{"formula": "Li2SrPH", "sg": "Cmcm", "xc": "G0W0+BSE", "589 nm refractive index with excitonic contributions included": 2.729}
{"formula": "wurtzite MgTe", "sg": "P63mc", "case": "+3% shear deformation between [11-20] and [1-100]", "xc": "HSE06+BSE", "589 nm refractive index with excitonic contributions included": 2.744}
{"formula": "In3GaP4O16", "sg": "C2", "xc": "HSE06+BSE", "589 nm refractive index with excitonic contributions included": 1.933}
{"formula": "K2NbAsO6", "sg": "Fm-3m", "xc": "G0W0+BSE", "589 nm refractive index with excitonic contributions included": 2.220}
{"formula": "KAlS2", "sg": "Ama2", "xc": "HSE06+BSE", "589 nm refractive index with excitonic contributions included": 2.014}
{"formula": "BaSr2O3", "sg": "C2/m", "xc": "HSE06+BSE", "589 nm refractive index with excitonic contributions included": 1.986}
{"formula": "BaGeO3", "sg": "R-3", "xc": "HSE06+BSE", "589 nm refractive index with excitonic contributions included": 2.077, "experimental value": "BaGeO3 (hexagonal): refractive index 1.678 (at 589 nm, least principal value)"}
{"formula": "rhombohedral Ba2BiTaO6", "xc": "HSE06+BSE", "589 nm refractive index with excitonic contributions included": 2.453}